First-principles data

When As_Se in beta-gallium(III) selenide (4a (0.16, 0.08, 0.38)) is calculated with r²SCAN with HSE06 band edges (remark: further charges may be stable), the emission bandwidth at room temperature for electron capture by a center of charge 0 is 0.39 eV.

We ran r²SCAN+rVV10 with HSE06 band edges on Sb_Se in ScSiSe₃ (R-3) (remark: further charges may be stable) and found that its emission FWHM at room temperature for hole capture in charge state -1 is 0.29 eV.